First-principles data

Compound & Space group & Theory & Energy above hull (E$_{hull}$) [meV per atom] & Energy of cohesion [eV per atom] & DOS at the Fermi level [per eV per atom] & γ$_{band}$ [mJ/(mol K²)] & Mass density [g cm⁻³] & Heat of formation with spin-orbit effects included [eV per atom] \\
\hline
MgIrCl6 & C2 & r²SCAN+rVV10 & 0.0 & 3.42 & 0.61 & 11.52 & 3.90 & -1.278 \\